First-principles data

## rhombohedral Ca2IN (space group R-3m, No. 166)
DFT (LDA) results
cell volume V (hexagonal axes): 257.8 Å³
number of formula units Z: 3
volume per atom: 21.48 Å³

## hexagonal NbNi6V (space group P-6m2, No. 187)
HSEsol results
unit cell volume: 88.52 Å³
number of atoms in the cell: 8

## Cu2SiSe3 (space group Cmc21)
DFT (r2SCAN) results
cell volume (24 atoms): 496.9 Å³
volume per atom: 20.70 Å³

## orthorhombic Ga2ZnZr5 (space group Cmcm, No. 63)
DFT (r2SCAN) results
volume of the conventional unit cell: 647.4 Å³
number of formula units Z: 4
volume per atom: 20.23 Å³

## zinc-blende CdS (space group F-43m, No. 216)
DFT (r2SCAN) results
conventional cell volume: 204.1 Å³
number of formula units Z: 4
volume per atom: 25.51 Å³

## monoclinic S4TaY (space group P2/m, No. 10)
SevenNet-0+D3(BJ) (machine-learned potential) results
volume of the conventional unit cell: 133.3 Å³
number of formula units Z: 1

## cubic CaPdSi (space group P213, No. 198)
DFT (r2SCAN) results
cell volume V: 256.2 Å³
number of formula units Z: 4

## rhombohedral BLuSe3 (space group R-3c, No. 167)
DFT (PBEsol) results
volume of the unit cell (hexagonal axes): 710.1 Å³
number of formula units Z: 6

## orthorhombic O4WZr (space group Pmn21, No. 31)
DFT (r2SCAN) results
volume of the unit cell (Z = 6): 431.6 Å³

## trigonal Co3Ga2Ti (space group P-3m1, No. 164)
DFT (r2SCAN) results
conventional cell volume (Z = 2): 145.2 Å³

## cubic H3NaRh (space group Pm-3m, No. 221)
DFT (PBEsol) results
cell volume: 42.85 Å³
number of atoms in the cell: 5

## rhombohedral B6MgNi2Sm4 (space group R-3m, No. 166)
DFT (r2SCAN) results
unit cell volume (hexagonal axes): 591.6 Å³
number of atoms in the cell: 39

## C12H4P2Se2 (space group P-1)
r²SCAN+D3(BJ) results
volume of the conventional unit cell: 577.2 Å³
number of formula units Z: 2

## Sn2Ge3C (space group Imm2)
DFT (PBEsol) results
unit cell volume: 262.6 Å³
number of formula units Z: 2

## monoclinic MnSbZn (space group P21/m, No. 11)
DFT (r2SCAN) results
unit cell volume: 113.5 Å³
number of atoms in the cell: 6

## tetragonal CdCsSb (space group P4/nmm, No. 129)
hybrid DFT (HSE06) results
unit cell volume: 223.9 Å³
number of atoms in the cell: 6

## rhombohedral Bi10CoLa13PdTe3 (space group R3, No. 146)
DFT (r2SCAN) results
unit-cell volume (hexagonal axes): 2896 Å³
number of formula units Z: 3

## monoclinic C2LiS2 (space group C2/m, No. 12)
vdW-DF3-opt1 results
unit cell volume (20 atoms): 350.7 Å³

## Nb4AuAlC2 (space group P-6m2)
DFT (PBEsol) results
cell volume: 116.1 Å³
number of formula units Z: 1

## cubic ordered Na0.25Li0.75ZnF3 (space group Im-3, No. 204)
DFT (r2SCAN) results
conventional cell volume: 430.4 Å³
number of atoms in the cell: 40

## MgMnGa2 (space group P4/mmm)
DFT (r2SCAN) results
unit-cell volume (Z = 1): 64.88 Å³

## trigonal C2Se2SnTi3 (space group P3m1, No. 156)
N12 results
cell volume (8 atoms): 116.8 Å³

## rhombohedral Ag8In3Sn (space group R3m, No. 160)
hybrid DFT (HSE06) results
cell volume V (hexagonal axes): 737.6 Å³
number of formula units Z: 3

## cubic MoTa (space group Pm-3m, No. 221)
DFT (PBEsol) results
conventional cell volume: 32.61 Å³
number of atoms in the cell: 2
volume per atom: 16.30 Å³